NNa4O4Re [I4] / r²SCAN / net magnetic moment: 0.00 μB/formula unit
Cs3FeS4 [I4/mmm] / r²SCAN (remark: not the ground state) / net magnetic moment: 5.00 μB/formula unit
intermetallic PaIrPt2 [P4/mmm] / r²SCAN / net magnetic moment: 0.00 μB/formula unit
kagome Fe3Sn2 / r2SCAN+rVV10 / net magnetic moment: 7.19 μB/formula unit
intermetallic Ti2PdAg [Fm-3m] / PBEsol / net magnetic moment: 0.36 μB/formula unit
Ca2SeTe [Fd-3m] / r2SCAN+rVV10 / net magnetic moment: 0.00 μB/formula unit
iron cobalt silicide FeCo3Si8 [Pm-3m] / r²SCAN / net magnetic moment: 0.00 μB/formula unit
potassium cadmium phosphide KCd4P3 [R-3m] / r²SCAN / net magnetic moment: 0.00 μB/formula unit
lutetium iron oxide LuFe2O4 [R-3m] / r2SCAN+U+rVV10 / net magnetic moment: 0.00 μB/formula unit
barium iron titanium nitride Ba3FeTiN4 [C2/c] / r²SCAN / net magnetic moment: 0.00 μB/formula unit
CuGeH12N2O6 [P-1] / vdW-DF-C09 (remark: another spin order may be lower) / net magnetic moment: 1.00 μB/formula unit
hafnium zirconium nitride Hf3ZrN4 [P63/mmc] / r²SCAN / net magnetic moment: 0.00 μB/formula unit